{"formula": "Al2Ba4Te2S5", "sg": "P4/mbm, #127", "xc": "HSE06", "computed band gap [eV]": 3.56}
{"formula": "Ba6RhPd", "sg": "C2/m", "xc": "r²SCAN+rVV10", "computed band gap [eV]": 0.00}
{"formula": "antimony monophosphide", "sg": "C2, #5", "xc": "HSE06", "computed band gap [eV]": 0.00}
{"formula": "Mg2CdS3", "sg": "Cc", "xc": "G0W0 with spin-orbit coupling", "computed band gap [eV]": 4.30}
{"formula": "Ta2CrIr", "sg": "P4/mmm", "case": "-3.6% biaxial strain in the (001) plane", "xc": "LDA", "computed band gap [eV]": 0.00}
{"formula": "MnCs3I5", "sg": "I4/mcm, #140", "xc": "HSE06", "computed band gap [eV]": 4.17}
{"formula": "Ga3Zn4PtCa2", "sg": "P-4m2, #115", "xc": "r2SCAN", "computed band gap [eV]": 0.00}
{"formula": "Sb2Se3", "sg": "P21/m", "xc": "GW (G0W0@r²SCAN)", "computed band gap [eV]": 0.61, "experiment": "Sb2Se3 (phase not stated): band gap = 1.2 eV (direct, approximate value)"}
{"formula": "InGdS2", "sg": "R-3m, #166", "xc": "HSE06", "computed band gap [eV]": 1.62}
{"formula": "CrRh2Co", "sg": "I4/mmm", "xc": "HSE06", "computed band gap [eV]": 0.00}
{"formula": "nickel(II) tellurite", "sg": "Pnma, #62", "xc": "r²SCAN+U", "computed band gap [eV]": 2.89}
{"formula": "Cr2Zn2O7", "sg": "Cm, #8", "xc": "r²SCAN+U", "computed band gap [eV]": 0.75}
{"formula": "AuPtW", "sg": "I4mm, #107", "case": "on the lattice of WPtNi", "xc": "HSE06", "computed band gap [eV]": 0.00}
{"formula": "PbAt2", "case": "nanosheet, two layers, parallel, At over Pb", "xc": "HSE06", "computed band gap [eV]": 2.49}
{"formula": "Cs2H2SSe", "sg": "P1, #1", "xc": "LDA", "computed band gap [eV]": 2.62}
{"formula": "FePbIO6", "sg": "P312, #149", "xc": "HSE06", "computed band gap [eV]": 2.69}
{"formula": "C10H6O6", "sg": "C2/c", "case": "at 3 GPa", "xc": "DD-PBE0", "computed band gap [eV]": 4.05}
{"formula": "Ca2Cu2As3", "sg": "Cmcm", "xc": "r2SCAN", "computed band gap [eV]": 0.00}
{"formula": "Al3As2Sb", "sg": "P31m", "case": "on the lattice of Ga3As2Sb", "xc": "HSE06", "computed band gap [eV]": 1.63}
{"formula": "ordered YAl0.5In0.5Br4", "sg": "P-1, #2", "case": "on the lattice of Y2AlInI8", "xc": "optB86b-vdW", "computed band gap [eV]": 2.10}
{"formula": "Cr2PmNaO8", "sg": "I-4m2, #119", "xc": "HSE06", "remark": "4f levels left out", "computed band gap [eV]": 3.58}
{"formula": "CuAu-ordered Ga0.5Al0.5As", "xc": "HSE06", "computed band gap [eV]": 1.84}
{"formula": "VFr2Se3", "sg": "Cmcm, #63", "xc": "r²SCAN+rVV10", "computed band gap [eV]": 0.90}
{"formula": "Cd3SbO7B", "sg": "Pna21, #33", "xc": "r2SCAN", "computed band gap [eV]": 1.56}
{"formula": "AuMg2Eu", "sg": "Cmcm, #63", "xc": "HSE06", "computed band gap [eV]": 0.00}
{"formula": "ordered Cu2GeTe0.5S0.5Se2", "sg": "Cm, #8", "case": "2 + 2 superlattice", "xc": "HSE06", "computed band gap [eV]": 0.73}
{"formula": "VPuO5", "sg": "C2/c, #15", "xc": "HSE06", "computed band gap [eV]": 2.40}
{"formula": "Ge2N2O", "sg": "Cmc21", "xc": "optB86b-vdW", "computed band gap [eV]": 2.70}
{"formula": "Bi2GeO5", "sg": "Cmc21", "xc": "r2SCAN", "computed band gap [eV]": 2.94, "experiment": "Bi2GeO5 (orthorhombic, Cmc21): optical gap = 3.35 eV (powder, nanostructure, from absorption edge near 370 nm, nanosheet microflowers, UV-vis diffuse reflectance)"}
{"formula": "B2AsN", "sg": "R3m, #160", "xc": "r2SCAN", "computed band gap [eV]": 0.00}
{"formula": "Sc3PdGe3", "sg": "C2/m", "xc": "HSE06", "computed band gap [eV]": 0.00}
{"formula": "InNi2PdSb", "sg": "P3m1, #156", "xc": "BEEF-vdW", "computed band gap [eV]": 0.00}